Computed values

With r2SCAN, we obtain for WPaTlO₆ in Imma, orthorhombic a ⟨V_Bader⟩(Tl) of 36.6 Å3, a ⟨V_Bader⟩(Pa) of 15.9 Å3, a ⟨V_Bader⟩(W) of 8.6 Å3 and a ⟨V_Bader⟩(O) of 16.0 Å3.

With r²SCAN+rVV10, we obtain for C₁₂H₁₂N₂O₅S in P1̄, triclinic a ⟨V_Bader⟩(C) of 10.3 Å3, a ⟨V_Bader⟩(H) of 4.6 Å3, a ⟨V_Bader⟩(O) of 17.3 Å3, a ⟨V_Bader⟩(N) of 13.9 Å3 and a ⟨V_Bader⟩(S) of 3.7 Å3.

With r2SCAN, we obtain for Al₃Ga₄MgBa₂ in P4̄m2, tetragonal a ⟨V_Bader⟩(Ba) of 26.8 Å3, a ⟨V_Bader⟩(Mg) of 7.9 Å3, a ⟨V_Bader⟩(Ga) of 30.1 Å3 and a ⟨V_Bader⟩(Al) of 17.3 Å3.

Calculations on As₂Te₂Se in R3̄m, rhombohedral with r²SCAN+rVV10 yield a ⟨V_Bader⟩(As) of 19.3 Å3, a ⟨V_Bader⟩(Te) of 35.1 Å3 and a ⟨V_Bader⟩(Se) of 24.4 Å3.

Calculations on Sr₂CoP₂O₈ in P2₁/c, monoclinic with r²SCAN+U yield a ⟨V_Bader⟩(Sr) of 17.2 Å3, a ⟨V_Bader⟩(Co) of 9.9 Å3, a ⟨V_Bader⟩(P) of 2.8 Å3 and a ⟨V_Bader⟩(O) of 15.7 Å3.

Calculations on AgZnInF6 in P-31c with r2SCAN yield a ⟨V_Bader⟩(Ag) of 20.5 Å3, a ⟨V_Bader⟩(Zn) of 8.7 Å3, a ⟨V_Bader⟩(In) of 11.5 Å3 and a ⟨V_Bader⟩(F) of 15.1 Å3.

Calculations on Zr6SiBi2 in P-62m with r2SCAN yield a ⟨V_Bader⟩(Zr) of 18.6 Å3, a ⟨V_Bader⟩(Si) of 24.7 Å3 and a ⟨V_Bader⟩(Bi) of 33.3 Å3.

Calculations on Fe2IrZn in P4/mmm with r2SCAN yield a ⟨V_Bader⟩(Fe) of 11.0 Å3, a ⟨V_Bader⟩(Ir) of 19.0 Å3 and a ⟨V_Bader⟩(Zn) of 11.0 Å3.

With r2SCAN, we obtain for ReMoNdO₈ in P2₁/c, monoclinic a ⟨V_Bader⟩(Nd) of 16.4 Å3, a ⟨V_Bader⟩(Mo) of 11.4 Å3, a ⟨V_Bader⟩(Re) of 11.9 Å3 and a ⟨V_Bader⟩(O) of 17.7 Å3.

With r2SCAN, we obtain for LiBaB9O15 in R3c a ⟨V_Bader⟩(Li) of 3.5 Å3, a ⟨V_Bader⟩(Ba) of 25.2 Å3, a ⟨V_Bader⟩(B) of 1.5 Å3 and a ⟨V_Bader⟩(O) of 16.5 Å3.

With r2SCAN, we obtain for Cu₂Mg₃Y in P6₃/mmc, hexagonal a ⟨V_Bader⟩(Y) of 17.9 Å3, a ⟨V_Bader⟩(Mg) of 8.4 Å3 and a ⟨V_Bader⟩(Cu) of 36.7 Å3.

With r2SCAN, we obtain for tetragonal YC2 in I4/mmm a ⟨V_Bader⟩(Y) of 13.7 Å3 and a ⟨V_Bader⟩(C) of 14.1 Å3.

With r2SCAN, we obtain for CuPO3 in C2/m a ⟨V_Bader⟩(Cu) of 14.7 Å3, a ⟨V_Bader⟩(P) of 3.2 Å3 and a ⟨V_Bader⟩(O) of 16.7 Å3.

Calculations on NpPtCoO₆ in P3̄1c, trigonal with r²SCAN+U yield a ⟨V_Bader⟩(Co) of 9.3 Å3, a ⟨V_Bader⟩(Pt) of 12.4 Å3, a ⟨V_Bader⟩(Np) of 13.9 Å3 and a ⟨V_Bader⟩(O) of 11.8 Å3.

Calculations on Zr6CCl14 in Cmce with r2SCAN yield a ⟨V_Bader⟩(Zr) of 13.0 Å3, a ⟨V_Bader⟩(C) of 15.3 Å3 and a ⟨V_Bader⟩(Cl) of 28.9 Å3.

Calculations on Rb₃KO₆ in C2/c, monoclinic with r2SCAN yield a ⟨V_Bader⟩(Rb) of 25.3 Å3, a ⟨V_Bader⟩(K) of 20.2 Å3 and a ⟨V_Bader⟩(O) of 16.3 Å3.